tetragonal dimagnesium germanide (P4/nmm, #129) was studied in r²SCAN, where its conventional cell volume equals 122.0 Å³ and its number of atoms in the cell equals 6. cubic LaPt4In (F-43m, #216) was studied in r²SCAN, where its conventional cell volume (Z = 4) equals 459.1 Å³ and its volume per atom equals 19.13 Å³. LiCuAl2 (P4/mmm) was studied in r²SCAN, where its conventional cell volume equals 54.76 Å³ and its number of formula units Z equals 1. Within r²SCAN, rhombohedral PtHgF6 (R-3, #148) is found to have a conventional cell volume (hexagonal axes, 24 atoms) of 339.2 Å³.